Simulation summary

tetragonal AuGeYZn2 [I4mm]; DFT (PBEsol); mean atomic volume 18.3 Å³/atom
trigonal AlAsInP [P3m1], -1.5% uniaxial strain along [1-100]; r2SCAN meta-GGA; mean atomic volume 24.0 Å³/atom
trigonal PtSe3W [P3]; r2SCAN+rVV10; mean atomic volume 21.0 Å³/atom
hexagonal AgDyMg [P-62m]; r2SCAN meta-GGA; mean atomic volume 23.2 Å³/atom